DFT results

[SevenNet-0 (machine-learned potential)] GaLiK2F6 (Fm-3m): conventional cell volume = 533.5 Å³, number of formula units Z = 4, volume per atom = 13.34 Å³
[DFT-PBEsol] Co3Mn (P4/mmm): cell volume = 44.16 Å³, number of atoms in the cell = 4
[DFT (r2SCAN)] MnNi3Be2 (P4/mmm): cell volume V = 116.6 Å³, number of formula units Z = 2, volume per atom = 9.720 Å³
[DFT (LDA)] NbLuSr2O6 (P4/mmm): conventional cell volume (Z = 1) = 135.8 Å³, volume per atom = 13.58 Å³
[r²SCAN+rVV10] La4Bi2AsS (Imma): unit cell volume = 1013 Å³, number of formula units Z = 4
[Stillinger-Weber (force field)] Hg3Cd2Se5 (I-4m2): unit-cell volume = 559.2 Å³, number of formula units Z = 2
[PET-OMat-S (machine-learned potential)] IrSbP (P21/c): cell volume = 227.6 Å³, number of atoms in the cell = 12
[DFT (r2SCAN)] IrTi6Te2 (P-62m): unit cell volume (9 atoms) = 161.4 Å³
[DFT-PBE] AgSbTe2 (R-3m): unit cell volume (hexagonal axes) = 343.9 Å³, number of atoms in the cell = 12, volume per atom = 28.66 Å³
[PET-OMat-S (machine-learned potential)] SrCaMg5Ag (Pm): volume of the conventional unit cell = 217.3 Å³, number of formula units Z = 1
[DFT (r2SCAN)] Ga2Al2AsSb3 (R3m): cell volume (hexagonal axes) = 659.6 Å³, number of formula units Z = 3
[hybrid DFT (HSE06)] ZnTbCsSe3 (Cmcm): unit cell volume = 745.4 Å³, number of atoms in the cell = 24, volume per atom = 31.06 Å³